HSE06 predicts that a vacancy of Si next to interstitial H in Si2N2O (space group Cmc21) (remark: the host may rearrange around v_Si–H_i(+1)) has a magnetic moment (q = +1) of 0 Bohr magnetons. r2SCAN predicts that NaF2 (space group Immm) has an electron mass parallel to the b-axis of 1.1 m0 and a m$_e$* along a of 36 m0.